Simulation summary

When MnAlSi [Pnma] is calculated with r²SCAN, the manganese phonon band centre is 283 cm⁻¹, the aluminum phonon band centre is 349 cm⁻¹ and the silicon phonon band centre is 323 cm⁻¹.
When LiPbCeBr₆ [P3̄1c] is calculated with r2SCAN+U, the Ce magnetic moment is 1.01 Bohr magnetons.
We ran r²SCAN on full-Heusler Li₂CaSn and found that its calculated band-gap energy is 0.0 eV.
We ran r²SCAN on v_O× in ZnSc₄Hf(AsO₄)₆ [Imm2] (under oxygen-rich conditions) and found that its E_form is 2.1 eV.
When K₃PS₄ [Pnma] (T/K = 300) is calculated with r2SCAN+rVV10, the upper cut-off frequency enclosing 50% of the integrated spectral thermal conductivity κ(ω) for 100 nm grains is 36 cm⁻¹ and the upper cut-off frequency enclosing 90% of the integrated spectral thermal conductivity κ(ω) for 100 nm grains is 108 cm⁻¹.
We ran MACE-MPA-0 (machine-learned potential) on ordered Sr₂Cd₀.₅Hg₀.₅PAs [Pm] and found that its E_form is -0.8 eV per atom.
When CsKS [Pnma] (cell parameters taken from RbKS) is calculated with HSE06, the calculated band-gap energy is 3.7 eV.
When Y2ScAs3 [P-3m1] is calculated with r²SCAN, the imaginary part of the interband dielectric function at 3 eV is 11 and the imaginary part of the interband dielectric function at 5 eV is 8.6.
We ran r2SCAN+rVV10 on r-BS [R3̄m] and found that its E_form is -0.5 eV per atom.
When Sr10Co2Fe3Mo5O30 [P-1] is calculated with r2SCAN+U, the V/N is 12 Å³/atom.
When FeNi₂ [Immm] is calculated with r²SCAN, the modulus of rigidity (G) is 85 GPa and the modulus of elasticity in tension is 225 GPa.
When BaLu₂Se₃ [P3̄m1] is calculated with PBEsol, the lowest optical phonon frequency at Γ (imaginary shown as negative) is 71.01 cm⁻¹.